First-principles data

At the GGA-PBE level, Te (tellurium) (space group Pm3̄m) shows a volume of the conventional unit cell (1 atom) of 32.51 Å³.
At the DFT-LDA level, CaSrMn2O6 (space group P4/mmm) (remark: not the ground state) shows a conventional cell volume of 102.9 Å³ and a number of formula units Z of 1.
At the HSE level, CoRhMo₂ (space group Pmmm) shows a conventional cell volume (Z = 1) of 53.65 Å³.
According to r²SCAN, Sn₂InAgBa (space group I4mm) has a unit-cell volume (Z = 2) of 287.1 Å³.
According to r²SCAN, ScHO (space group F4̄3m) has a unit cell volume of 117.1 Å³, a number of formula units Z of 4 and a volume per atom of 9.760 Å³.
According to DFT-LDA, GeBi₂S₂Te₂ (space group R3m) has a unit cell volume (hexagonal axes) of 562.5 Å³, a number of formula units Z of 3 and a volume per atom of 26.79 Å³.
At the GGA-PBEsol level, L21 Zn₂AgAu shows a unit cell volume of 243.0 Å³ and a number of atoms in the cell of 16.
According to r2SCAN+rVV10, FeY₂C₂ (space group C2/m) has a conventional cell volume (Z = 4) of 316.8 Å³.
At the SCAN+rVV10 level, SnNa₂Br₄ (space group Cmmm) shows a volume of the unit cell of 414.1 Å³, a number of atoms in the cell of 14 and a volume per atom of 29.58 Å³.
At the PBE0 level, cubic barium stannate (space group Pm3̄m) shows a volume of the conventional unit cell of 69.95 Å³, a number of atoms in the cell of 5 and a volume per atom of 13.99 Å³.
At the r²SCAN level, TiBi₂O₅ (space group Cmc2₁) shows a volume of the unit cell of 496.6 Å³, a number of formula units Z of 4 and a volume per atom of 15.52 Å³.
According to GGA-PBEsol, Pb₄STe₃ (space group R3̄m) has a volume of the unit cell (hexagonal axes) of 751.3 Å³ and a number of formula units Z of 3.